Simulation summary

With r²SCAN, we obtain for triclinic Ca2Sb2O6(O2) (space group P-1) an elastic constant C24 of -1.3 GPa, an elastic constant C25 of 5.5 GPa, an elastic constant C26 of -13.9 GPa, an elastic constant C34 of 3.3 GPa, an elastic constant C35 of 13.1 GPa and an elastic constant C36 of 6.3 GPa.

With r2SCAN+rVV10, we obtain for triclinic C12H19N3O2 (space group P-1) an elastic constant C44 of 9.4 GPa, an elastic constant C55 of 9.5 GPa, an elastic constant C66 of 3.9 GPa, an elastic constant C14 of 1.9 GPa, an elastic constant C15 of -3.0 GPa and an elastic constant C16 of -1.1 GPa.

Calculations on monoclinic Cd(XeF2)(BF4)2 (space group P21/c) with r2SCAN+rVV10 yield an elastic constant C46 of -4.3 GPa.

Calculations on monoclinic La2PtAu (space group P21/m) with r²SCAN yield an elastic constant C46 of -0.6 GPa.

With r²SCAN, we obtain for hexagonal Hf3Co2Zn3 (space group P-62m) an elastic constant C11 of 169 GPa, an elastic constant C12 of 103 GPa, an elastic constant C13 of 105 GPa, an elastic constant C33 of 181 GPa and an elastic constant C44 of 66.1 GPa.

Calculations on monoclinic Rb2Tl2PdO6 (space group C2/m) with r²SCAN yield an elastic constant C11 of 162 GPa, an elastic constant C12 of 71.2 GPa, an elastic constant C13 of 33.7 GPa, an elastic constant C22 of 162 GPa, an elastic constant C23 of 30.2 GPa and an elastic constant C33 of 102 GPa.

With r²SCAN, we obtain for monoclinic BaBiGaO4 (space group P21/m) an elastic constant C46 of -3.9 GPa.

Calculations on tetragonal LuBiO4 (space group I41/a) with r²SCAN (remark: elastically unstable) yield an elastic constant C11 of 287 GPa, an elastic constant C12 of 120 GPa, an elastic constant C13 of 71.1 GPa, an elastic constant C33 of 230 GPa, an elastic constant C44 of 28.7 GPa and an elastic constant C66 of 0.4 GPa.

Calculations on orthorhombic Ru3CuAl4 (space group Pmmm) with r²SCAN yield an elastic constant C11 of 345 GPa, an elastic constant C12 of 131 GPa, an elastic constant C13 of 119 GPa, an elastic constant C22 of 357 GPa, an elastic constant C23 of 117 GPa and an elastic constant C33 of 339 GPa.

Calculations on orthorhombic La2Co2Ga (space group Immm) with r²SCAN yield an elastic constant C11 of 109 GPa, an elastic constant C12 of 36.7 GPa, an elastic constant C13 of 53.4 GPa, an elastic constant C22 of 83.7 GPa, an elastic constant C23 of 33.1 GPa and an elastic constant C33 of 80.7 GPa.

With r²SCAN, we obtain for orthorhombic Ca2Pd2ZnAl (space group Ibam) an elastic constant C44 of 28.0 GPa, an elastic constant C55 of 23.2 GPa and an elastic constant C66 of 30.1 GPa.

Calculations on Cs2(C6HO4Cl2)2(C6H2O4Cl2)·6H2O (space group P-1) with r2SCAN+rVV10 yield an elastic constant C11 of 47.7 GPa, an elastic constant C12 of 15.3 GPa, an elastic constant C13 of 12.2 GPa, an elastic constant C22 of 55.9 GPa, an elastic constant C23 of 10.6 GPa and an elastic constant C33 of 27.8 GPa.

Calculations on Sc4Pd2In5 (space group P2/m) with r²SCAN yield an elastic constant C46 of 0.5 GPa.

Calculations on rhombohedral MgRh2SnO6 (space group R3) with r²SCAN yield an elastic constant C11 of 331 GPa, an elastic constant C12 of 158 GPa, an elastic constant C13 of 157 GPa, an elastic constant C33 of 254 GPa, an elastic constant C44 of 119 GPa and an elastic constant C14 of -17.5 GPa.

With r²SCAN, we obtain for VAgAl2 (space group P4/mmm) an elastic constant C11 of 271 GPa, an elastic constant C12 of 18.3 GPa, an elastic constant C13 of 81.3 GPa, an elastic constant C33 of 177 GPa, an elastic constant C44 of 66.7 GPa and an elastic constant C66 of 35.8 GPa.

With r²SCAN, we obtain for B2 WMo an elastic constant C11 of 526 GPa, an elastic constant C12 of 184 GPa and an elastic constant C44 of 127 GPa.

With r²SCAN, we obtain for orthorhombic rubidium difluoroiodate (space group Pca21) an elastic constant C44 of 11.8 GPa, an elastic constant C55 of 7.2 GPa and an elastic constant C66 of 10.1 GPa.

With r²SCAN, we obtain for tetragonal Sc4Mg3Zr (space group P4/mmm) an elastic constant C11 of 107 GPa, an elastic constant C12 of 11.2 GPa, an elastic constant C13 of 48.5 GPa, an elastic constant C33 of 65.7 GPa, an elastic constant C44 of 58.0 GPa and an elastic constant C66 of 20.2 GPa.

Calculations on Ba3AgBiO6 (space group R-3c) with r²SCAN yield an elastic constant C11 of 134 GPa, an elastic constant C12 of 66.5 GPa, an elastic constant C13 of 53.2 GPa, an elastic constant C33 of 171 GPa, an elastic constant C44 of 26.3 GPa and an elastic constant C14 of -6.6 GPa.

Calculations on monoclinic lithium iron(III) pyrophosphate (space group P21) with r2SCAN+U yield an elastic constant C11 of 147 GPa, an elastic constant C12 of 39.1 GPa, an elastic constant C13 of 47.0 GPa, an elastic constant C22 of 123 GPa, an elastic constant C23 of 49.0 GPa and an elastic constant C33 of 130 GPa.

With r²SCAN, we obtain for rhombohedral Mg2AlVO6 (space group R3) an elastic constant C15 of 4.5 GPa.

With r²SCAN, we obtain for monoclinic Ba2CuF7 (space group C2/c) an elastic constant C46 of 0.3 GPa.

Calculations on orthorhombic antimony selenoiodide (space group Pnma) with r2SCAN+rVV10 yield an elastic constant C44 of 17.7 GPa, an elastic constant C55 of 8.4 GPa and an elastic constant C66 of 6.8 GPa.

Calculations on tetragonal Nb2WRh (space group P4/mmm) with r²SCAN yield an elastic constant C11 of 342 GPa, an elastic constant C12 of 204 GPa, an elastic constant C13 of 169 GPa, an elastic constant C33 of 352 GPa, an elastic constant C44 of 72.2 GPa and an elastic constant C66 of 64.0 GPa.

Calculations on cubic YCoGa3 (space group Pm-3m) with r²SCAN yield an elastic constant C11 of 171 GPa, an elastic constant C12 of 59.6 GPa and an elastic constant C44 of 63.9 GPa.

With r²SCAN, we obtain for orthorhombic Ti4Ru3Pd (space group Pmmm) an elastic constant C11 of 356 GPa, an elastic constant C12 of 149 GPa, an elastic constant C13 of 143 GPa, an elastic constant C22 of 322 GPa, an elastic constant C23 of 150 GPa and an elastic constant C33 of 328 GPa.

Calculations on orthorhombic CaY3Se4 (space group Cmmm) with r²SCAN yield an elastic constant C11 of 127 GPa, an elastic constant C12 of 21.5 GPa, an elastic constant C13 of 77.4 GPa, an elastic constant C22 of 186 GPa, an elastic constant C23 of 20.4 GPa and an elastic constant C33 of 128 GPa.

With r²SCAN, we obtain for hexagonal PdAlO2 (space group P63/mmc) an elastic constant C11 of 358 GPa, an elastic constant C12 of 112 GPa, an elastic constant C13 of 79.0 GPa, an elastic constant C33 of 657 GPa and an elastic constant C44 of 55.2 GPa.

With r2SCAN+rVV10, we obtain for triclinic C8H16CuN8Ni (space group P-1) an elastic constant C44 of 10.6 GPa, an elastic constant C55 of 10.5 GPa, an elastic constant C66 of 9.2 GPa, an elastic constant C14 of 0.8 GPa, an elastic constant C15 of 1.4 GPa and an elastic constant C16 of -2.3 GPa.

With r²SCAN, we obtain for orthorhombic manganese metal (space group Cmcm) an elastic constant C11 of 188 GPa, an elastic constant C12 of 7.3 GPa, an elastic constant C13 of 12.1 GPa, an elastic constant C22 of 168 GPa, an elastic constant C23 of 41.9 GPa and an elastic constant C33 of 162 GPa.

Calculations on monoclinic zirconium(IV) chloride (space group P2/c) with r2SCAN+rVV10 yield an elastic constant C46 of -2.6 GPa.

With r²SCAN, we obtain for ZrTi2Ni3PdAs4 (space group Pm) an elastic constant C44 of 66.6 GPa, an elastic constant C55 of 53.8 GPa, an elastic constant C66 of 77.7 GPa, an elastic constant C15 of 4.6 GPa, an elastic constant C25 of -1.6 GPa and an elastic constant C35 of 5.8 GPa.